First-principles data

At the DFT-r2SCAN level, Ca2TiSiO6 (Fm-3m) shows a cell volume V (40 atoms) of 407.2 Å³ and a volume per atom of 10.18 Å³. At the DFT-r2SCAN level, tetragonal Ni1 Ta1 (P4/mmm, #123) shows a unit cell volume (Z = 1) of 28.07 Å³. At the PET-OMat-S+D3(BJ) (machine-learned potential) level, monoclinic Al4 B1 Sb5 (Cm, #8) shows a conventional cell volume (20 atoms) of 532.9 Å³ and a volume per atom of 26.65 Å³. At the DFT-r2SCAN level, tetragonal K1 Pt4 Si4 (I422, #97) shows a unit cell volume of 330.7 Å³ and a number of atoms in the cell of 18. According to LAK, orthorhombic Al2 S1 Se3 Sn2 (Fmm2, #42) has a unit cell volume of 884.9 Å³ and a number of formula units Z of 4. According to DFT-r2SCAN, tetragonal C1 Ca2 (P4/mmm, #123) has a unit cell volume (Z = 2) of 170.3 Å³ and a volume per atom of 28.38 Å³. According to DFT (LDA), cubic Fe2 Mg1 Nb1 (Fm-3m, #225) has a unit cell volume (16 atoms) of 204.6 Å³. At the DFT-PBEsol level, Y3C2 (R-3m) shows a conventional cell volume (hexagonal axes, 15 atoms) of 309.3 Å³.